First-principles data

| crystal | symmetry | case | functional | remark | result |
|---|---|---|---|---|---|
| tetragonal Ba<sub>2</sub>LaCr<sub>2</sub>TaO<sub>8</sub> | P4/mmm | - | r2SCAN+U | - | electrons per atom (filled shells, Ba 5p) 5.9; band centre from the valence band top (filled shells, Ba 5p) -12.52 eV; electrons per atom (filled shells, La 5d) 1.3; band centre from the valence band top (filled shells, La 5d) -3.64 eV; electrons per atom (filled shells, La 4f) 0.2; band centre from the valence band top (filled shells, La 4f) -2.65 eV |
| monoclinic LaPdScSe<sub>3</sub> | P2<sub>1</sub>/m | - | r2SCAN meta-GGA | - | bulk over shear modulus 2.66; longitudinal sound speed 4.06 km/s; transverse sound speed 2.03 km/s; mean sound speed 2.28 km/s; Debye temperature 239 K; minimum lattice thermal conductivity 0.56 W/(m K) |
| SrPd4In8 | I4/mmm | - | r2SCAN meta-GGA | - | unscreened plasma energy of free electrons 4.58 eV; least unscreened plasma energy over polarisations 4.09 eV; lowest plasmon 12.03 eV; plasmonic quality −ε1/ε2 at 633 nm 0.45; sunlight absorbed by an opaque piece 34 %; daylight through a 10 nm film 22 % |
| trigonal AgInP<sub>2</sub>Se<sub>6</sub> | P-31c | freestanding sheet, number of layers: 2 | r2SCAN+D3(BJ) | - | surface ionization energy 5.6 eV |
| trigonal LiPbYCl<sub>6</sub> | P-31c | - | r2SCAN+rVV10 | - | field gradient Vzz (Y) 0.98 ×10²¹ V/m²; field gradient's asymmetry (Y) 0.00; field gradient Vzz (Cl) 5.83 ×10²¹ V/m²; field gradient's asymmetry (Cl) 0.78; quadrupole coupling size (Cl) 11.5 MHz; highest NQR line (Cl) 6.32 MHz |
| C15H18N2O2 | P-1 | - | r2SCAN+rVV10 | - | nearest neighbours (H–N) 1.02 Å; nearest neighbours (C–H) 1.08 Å; nearest neighbours (C–O) 1.25 Å; nearest neighbours (C–N) 1.33 Å; nearest neighbours (C–C) 1.37 Å |
| YMg3Pt | P21/m | - | r2SCAN meta-GGA | - | unscreened plasma energy of free electrons 3.84 eV; least unscreened plasma energy over polarisations 3.45 eV; lowest plasmon 10.89 eV; plasmonic quality −ε1/ε2 at 633 nm 0.56; sunlight absorbed by an opaque piece 32 %; daylight through a 10 nm film 27 % |
| monoclinic CsSe<sub>2</sub>IO<sub>8</sub> | C2/m | - | r2SCAN + SOC | - | valence spin splitting 0.00 meV; valence spin splitting coefficient α 0.00 eV Å; conduction spin splitting 0.00 meV; conduction spin splitting coefficient α 0.00 eV Å |
| monoclinic TlAc<sub>2</sub>InO<sub>6</sub> | P2<sub>1</sub>/c | - | r2SCAN meta-GGA | - | nearest neighbours (In–O) 2.17 Å; nearest neighbours (Tl–O) 2.27 Å; nearest neighbours (Ac–O) 2.48 Å |
| monoclinic ordered Cd<sub>0.6</sub>Zn<sub>0.4</sub>Se<sub>0.6</sub>S<sub>0.2</sub>Te<sub>0.2</sub> | Cm | under uniaxial strain of +2% in the [010] direction | HSE06 hybrid DFT | - | longest distance from Cd to its first shell of neighbours 2.812 Å; mean transverse strain -0.624 % |
| tetragonal Sr<sub>2</sub>Mg<sub>3</sub>AgSn<sub>4</sub> | P-4m2 | - | r2SCAN meta-GGA | - | states at the Fermi level 0.28 per eV per atom |
| LaAu2In | P63/mmc | - | r2SCAN meta-GGA | - | mean Bader charge (La) 1.64 e; mean Bader charge (Au) -0.98 e; mean Bader charge (In) 0.31 e |
| tetragonal Mg<sub>2</sub>ZnMnO<sub>4</sub> | I-42m | temperature: 600 K | r2SCAN+U | - | lattice thermal conductivity within one 100 nm grain (a) 13 W/(m K); lattice thermal conductivity within one 100 nm grain (b) 13 W/(m K); lattice thermal conductivity within one 100 nm grain (c) 8.0 W/(m K) |
| rhombohedral BaPbF<sub>6</sub> | R-3 | - | DFT (PBEsol) | - | mean electron mass 0.73 m_e |
| tetragonal Y<sub>2</sub>MgIr<sub>4</sub>Sn<sub>3</sub> | P-4m2 | - | r2SCAN meta-GGA | - | field gradient Vzz (Y) 3.86 ×10²¹ V/m²; field gradient's asymmetry (Y) 0.04; field gradient Vzz (Mg) -0.61 ×10²¹ V/m²; field gradient's asymmetry (Mg) 0.00; quadrupole coupling size (Mg) 2.93 MHz; highest NQR line (Mg) 0.878 MHz |
| cubic lead telluride (100) covered by hexagonal niobium nitride (10-10) | - | - | r2SCAN+rVV10 | this method failed a lab check: work of separation | work of separation 0.544 J/m² |
| triclinic NaB<sub>3</sub>S<sub>5</sub> | P1 | - | r2SCAN meta-GGA | - | energy above hull 28 meV/atom; cohesive energy 4.50 eV/atom; density 2.06 g/cm³ |
| α-Ga<sub>2</sub>O<sub>3</sub> (0001) contacted by copper dialuminide | - | - | r2SCAN meta-GGA | - | interface energy -5.25 J/m² |
| monoclinic yttrium disilicate (110) covered by bct indium (110) | - | - | r2SCAN+rVV10 | - | shortest distance across 2.36 Å; interface dipole 0.443 eV |
| orthorhombic Ru<sub>7</sub>Pt | Fmm2 | - | MACE-MPA-0 (machine-learned potential) | - | shear modulus (Hill average) 194.0 GPa; Young's modulus (Hill average) 490.3 GPa; Poisson's ratio (Hill average) 0.264; longitudinal speed of sound in a polycrystal 6.716 km/s; transverse speed of sound in a polycrystal 3.805 km/s; elastic Debye temperature 522.9 K |
| scheelite LuVO<sub>4</sub> | - | Bi atom occupying a Lu lattice site (Bi<sub>Lu</sub>), 1-in-8 replacement | DFT (PBEsol) | - | substitution energy 6.2 eV |
| triclinic BiMnVO<sub>5</sub>(010) surface | P-1 | outermost layer O, subsurface V, from the bulk band edges | HSE06 hybrid DFT | - | surface ionization energy 7.6 eV |
| monoclinic Sc<sub>8</sub>GaSn<sub>2</sub> | C2/m | - | r2SCAN meta-GGA | - | states at the Fermi level 0.86 per eV per atom |
| tetragonal Mg<sub>2</sub>TiO<sub>4</sub> | - | Cl atom occupying an O lattice site (Cl<sub>O</sub>), Wyckoff 8d, x = 0.03, y = 0.26, z = 0.75 | r2SCAN with HSE06 band edges | further charges may be stable | emission width at 300 K (hole capture at charge 0) 0.69 eV |